Zr5Nb (C2/m) was studied in r2SCAN, where its cell volume V equals 266.9 Å³, its number of formula units Z equals 2 and its volume per atom equals 22.24 Å³.
Within HISS+SOC, AuCuHgSnS4 (I-4) is found to have a conventional cell volume (Z = 2) of 357.9 Å³.
Within PBE, Ag2CuSn (Pm) is found to have a cell volume V of 144.4 Å³, a number of atoms in the cell of 8 and a volume per atom of 18.05 Å³.
Hf3NbCN2 (I4mm) was studied in r2SCAN, where its unit cell volume (Z = 2) equals 185.1 Å³ and its volume per atom equals 13.22 Å³.